Bi2Ga4O9 [Pbam] by r2SCAN+D4 → effective isotropic shear modulus μ 58.4 GPa, isotropic modulus of elasticity E 148 GPa, effective isotropic Poisson ratio 0.270, elastic modulus C11 146 GPa, elastic modulus C12 81.0 GPa, elastic modulus C13 63.5 GPa
bixbyite In2O3 [Ia-3] by revTPSS → effective isotropic shear modulus μ 57.8 GPa, isotropic modulus of elasticity E 154 GPa, effective isotropic Poisson ratio 0.336, elastic modulus C11 232 GPa, elastic modulus C12 119 GPa, elastic modulus C13 119 GPa [experimental value: In2O3 (phase not stated): Young's modulus 160.03 GPa (film, 298 K, crystallised by plasma bombardment at -800 V bias, on glass, 30 nm indentation depth, nanoindentation)]